DFT-PBE run on RuMo4 (I4/mmm) finished: unit cell volume = 156.5 Å³, number of atoms in the cell = 10, volume per atom = 15.65 Å³
r2SCAN+rVV10 run on Na4CaGe2Se6 (#5) finished: unit cell volume = 645.8 Å³, number of formula units Z = 2, volume per atom = 24.84 Å³
DFT-PBE run on Cu2InGaO4 (#12) finished: unit cell volume (16 atoms) = 208.2 Å³
DFT (r2SCAN) run on Gd2MnAl3 (#194) finished: unit cell volume = 245.5 Å³, number of formula units Z = 2, volume per atom = 20.46 Å³
PET-OMAD-S (machine-learned potential) run on Cd6Zn2S3Se5 (#160) finished: unit cell volume (hexagonal axes) = 974.4 Å³, number of formula units Z = 3, volume per atom = 20.30 Å³
MACE-MPA-0 (machine-learned potential) run on MnFeCoNi (#156) finished: unit cell volume = 44.08 Å³, number of formula units Z = 1
r2SCAN+rVV10 run on h-yttrium indate finished: unit cell volume (Z = 6) = 417.0 Å³
HSE06+D3(BJ) run on Bi2SeSTe (#8) finished: unit cell volume (10 atoms) = 280.4 Å³
r2SCAN+rVV10 run on SrCaPI (R3m) finished: unit cell volume (hexagonal axes, 12 atoms) = 379.7 Å³
r2SCAN+rVV10 run on Cr3SCl7 (#156) finished: unit cell volume = 234.4 Å³, number of atoms in the cell = 11, volume per atom = 21.31 Å³
DFT (r2SCAN) run on Zr2HgBiN (P-3m1) finished: unit cell volume (Z = 2) = 203.4 Å³, volume per atom = 20.34 Å³
r2SCAN+SOC run on Mg4SnC2Sb (P-6m2) finished: unit cell volume = 144.6 Å³, number of atoms in the cell = 8, volume per atom = 18.07 Å³